With mTASK, we obtain for Al₃PAs₂ (#156) a m_e* of 0.31 mₑ. Calculations on ThFeH₆ (thorium iron hydride) (#166) with r2SCAN yield a m_e* of 1.10 mₑ. Calculations on RbLi₂YBr₆ (rubidium lithium yttrium bromide) (#146) with r2SCAN+rVV10 yield a m_e* of 9.10 mₑ. Calculations on RbPuF₅ (rubidium plutonium fluoride) (#15) with r2SCAN yield a m_e* of 17.00 mₑ. Calculations on Zn₃MnSe₄ (zinc manganese selenide) (#215) with r2SCAN yield a m_e* of 0.19 mₑ. With r2SCAN, we obtain for CsRuAgH₆ (cesium ruthenium silver hydride) (#8) a m_e* of 0.46 mₑ. With r2SCAN, we obtain for RbNaAg₂Te₂ (rubidium sodium silver telluride) (#164) a m_e* of 0.11 mₑ. Calculations on CsRbSn₂O₃ (cesium rubidium tin oxide) (#166) with WC yield a m_e* of 0.31 mₑ. Calculations on AcHBrCl (#160) with r2SCAN+rVV10 yield a m_e* of 0.82 mₑ. Calculations on half-Heusler HfPdSn with r2SCAN yield a m_e* of 0.54 mₑ. Experiment gives BaO (phase not stated) an electron mass of 0.86 m_e (500 to 700 K, polaron, Hall mobility). With r2SCAN+rVV10, we obtain for B1 barium oxide a m_e* of 0.50 mₑ. With rMGGAC, we obtain for CaRhO₆Br (#149) a m_e* of 1.48 mₑ. Calculations on Rb2LiAg3F12 (R-3) with r2SCAN yield a m_e* of 19.00 mₑ. Calculations on InAl₄P₄Sb (#160) (+3% biaxial strain in the (0001) plane) with PBEsol yield a m_e* of 0.37 mₑ. Calculations on SrZrSbPO₈ (#8) with r2SCAN yield a m_e* of 0.86 mₑ. With r2SCAN+U, we obtain for WO(PO₄) (#15) a m_e* of 1.20 mₑ. Calculations on Pb3Zn2Se2Te3 (R3m) with HSE06 yield a m_e* of 0.47 mₑ. With BLYP, we obtain for Au2SiSe3 (Cmc21) a m_e* of 0.44 mₑ. Calculations on KRuAsO₆ (#149) with r2SCAN yield a m_e* of 3.00 mₑ. With r2SCAN, we obtain for Lu₂WO₆ (lutetium tungsten oxide) (#15) a m_e* of 6.00 mₑ. With r2SCAN+rVV10, we obtain for C12H12DyNaO12 (C2221) a m_e* of 3.50 mₑ. Calculations on silver tantalate (AgTaO₃) (#148) with r2SCAN yield a m_e* of 0.88 mₑ. With r2SCAN, we obtain for Ba3Al2(PO4)4 (P-1) a m_e* of 0.54 mₑ. With TASK, we obtain for Mg2C (Fm-3m) (-1.5% biaxial strain in the (001) plane) a m_e* of 0.25 mₑ. Calculations on KZnP (potassium zinc phosphide) (#194) with r2SCAN yield a m_e* of 0.38 mₑ. With r2SCAN, we obtain for α-AgGaO2 (R-3m) (-0.8% uniaxial strain along [0001]) a m_e* of 0.35 mₑ. With HSE06, we obtain for In₃GaAlN₅ (indium gallium aluminum nitride) (#160) a m_e* of 0.13 mₑ. With r2SCAN+rVV10, we obtain for AgIn5Te8 (C2) a m_e* of 0.15 mₑ. With r2SCAN, we obtain for NaPuO₃ (sodium plutonium oxide) (#62) a m_e* of 2.60 mₑ. With r2SCAN+rVV10, we obtain for Rb₂KYBr₆ (rubidium potassium yttrium bromide) (#14) a m_e* of 6.70 mₑ. With r2SCAN+U, we obtain for LiCoAsO4 (Pnma) a m_e* of 0.49 mₑ. Calculations on Na₂TlPuCl₈ (sodium thallium plutonium chloride) (#10) with r2SCAN+rVV10 yield a m_e* of 0.88 mₑ.